DFT results

With rev-vdW-DF2, we obtain for NbSn2S3Se3 (R3) a unit cell volume (hexagonal axes, Z = 3) of 659.7 Å³.
With DFT-r2SCAN, we obtain for the Ca-Ir-Zn compound CaIrZn3 (P4/nmm) a cell volume V of 192.3 Å³ and a number of atoms in the cell of 10.
Calculations on the strontium manganese zirconium oxide Sr2MnZrO6 (I4/m) with r2SCAN+U yield a unit-cell volume (Z = 2) of 247.6 Å³.
Calculations on SrPbO3 (I4/mcm) with MACE-MPA-0 (machine-learned potential) yield a unit-cell volume of 305.9 Å³ and a number of formula units Z of 4.
With AM05, we obtain for the Ta-Ru compound TaRu5 (P-62m) a unit cell volume of 83.76 Å³, a number of atoms in the cell of 6 and a volume per atom of 13.96 Å³.
With DFT-PBEsol, we obtain for NiTa2O6 (P42/mnm) a unit-cell volume of 200.5 Å³ and a number of atoms in the cell of 18.
Calculations on TlLa11Nb4O28 (Pm) with DFT-HSE06 yield a unit-cell volume (44 atoms) of 660.4 Å³.
Calculations on Sn2GeSi5 (Cm) with PW91 yield a conventional cell volume (16 atoms) of 388.8 Å³.
With HSE06+D3, we obtain for SnH7N3O3 (P2_1/c) a cell volume V of 618.8 Å³ and a number of atoms in the cell of 56.
With DFT-r2SCAN, we obtain for the tantalum niobium vanadium carbide TaNbV2C3 (R3m) a volume of the unit cell (hexagonal axes, Z = 3) of 232.8 Å³.
Calculations on the cobalt palladium silicide CoPdSi (P4/nmm) with DFT-r2SCAN yield a volume of the conventional unit cell of 75.30 Å³ and a number of atoms in the cell of 6.
Calculations on AlHfVO6 (P21/m) with DFT-r2SCAN yield a volume of the conventional unit cell (Z = 2) of 216.0 Å³ and a volume per atom of 12.00 Å³.
Calculations on HfPo (P6_3/mmc) with WC yield a unit cell volume (Z = 2) of 101.7 Å³.
With DFT-r2SCAN, we obtain for the protactinium rhodium antimonide Pa3Rh3Sb4 (Imm2) a unit-cell volume (Z = 2) of 470.8 Å³.
Calculations on the iron cobalt silicide FeCo2Si3 (Pnma) with DFT-r2SCAN yield a cell volume V of 278.2 Å³, a number of atoms in the cell of 24 and a volume per atom of 11.59 Å³.
With DFT-PBEsol, we obtain for the La-Pt-Zn compound LaPtZn (P-6m2) a unit cell volume of 64.95 Å³, a number of formula units Z of 1 and a volume per atom of 21.65 Å³.
Calculations on the indium gallium oxide In3GaO6 (R3) with DFT-PBEsol yield a volume of the conventional unit cell (hexagonal axes, 30 atoms) of 358.3 Å³.
With DFT-r2SCAN, we obtain for the cadmium gallium oxide Cd3GaO4 (I-42m) a cell volume of 241.8 Å³, a number of formula units Z of 2 and a volume per atom of 15.11 Å³.
With PET-OMat-S (machine-learned potential), we obtain for the Rh-Cu-In compound RhCuIn2 (P4/mmm) a volume of the conventional unit cell of 68.41 Å³, a number of formula units Z of 1 and a volume per atom of 17.10 Å³.
With Hartree-Fock, we obtain for Mg3Cd2S3Se2 (R3m) a cell volume (hexagonal axes) of 797.8 Å³ and a number of atoms in the cell of 30.
With DFT-PBE, we obtain for the lead hafnium fluoride Pb3HfF10 (Pmmm) a cell volume (14 atoms) of 203.0 Å³.
With HISS+SOC, we obtain for the copper silicide Cu6Si (R-3m) a volume of the conventional unit cell (hexagonal axes, Z = 3) of 250.5 Å³ and a volume per atom of 11.93 Å³.
With vdW-DF2, we obtain for magnesium carbodiimide (MgCN2) (R-3m) a volume of the conventional unit cell (hexagonal axes, Z = 3) of 135.6 Å³.
Calculations on the lutetium manganese aluminum carbide Lu10Mn12AlC18 (I-43m) with DFT-r2SCAN yield a unit cell volume (82 atoms) of 987.3 Å³.
With DFT-r2SCAN, we obtain for the Sr-Cd-Pb compound Sr5CdPb3 (P6_3/mcm) a volume of the unit cell (Z = 2) of 648.2 Å³ and a volume per atom of 36.01 Å³.
With r2SCAN+rVV10, we obtain for Ni7HgC32O32 (R3) a unit cell volume (hexagonal axes) of 3624 Å³ and a number of formula units Z of 3.
With DFT-r2SCAN, we obtain for Ni4Sr4Sb3AsN2 (P1) a volume of the unit cell (14 atoms) of 294.9 Å³.
Calculations on AlLaPAs (Cm) with PET-OMat-S (machine-learned potential) yield a volume of the unit cell (16 atoms) of 420.8 Å³.
With r2SCAN+U+rVV10, we obtain for the thallium copper oxide TlCu5O3 (P-3m1) a volume of the unit cell (Z = 2) of 274.1 Å³.
With DFT-r2SCAN, we obtain for the Li-Sr compound LiSr4 (I4/mmm) a volume of the unit cell of 496.0 Å³, a number of formula units Z of 2 and a volume per atom of 49.60 Å³.
Calculations on Al2ScRb3Sb3H3 (R3) with PET-OMat-S (machine-learned potential) yield a volume of the conventional unit cell (hexagonal axes) of 1055 Å³ and a number of atoms in the cell of 36.
With SCAN+rVV10, we obtain for the Ti-Mo compound TiMo7 (P4/mmm) a unit-cell volume (8 atoms) of 124.0 Å³.